{"compound": "Hg4Zn4SeSTe6", "space_group": "#1", "method": "PBEsol", "unit-cell volume [Å³]": 468.6, "number of formula units Z": 1}
{"compound": "Pb3S2Se", "space_group": "#164", "method": "PET-MAD-S 1.6 (machine-learned potential)", "unit-cell volume (6 atoms) [Å³]": 166.0}
{"compound": "LuHfTaO6", "space_group": "#15", "method": "HSE06", "unit cell volume (72 atoms) [Å³]": 840.2}
{"compound": "ZrNiCuZn", "space_group": "#216", "method": "r²SCAN-L", "conventional cell volume (Z = 4) [Å³]": 231.5}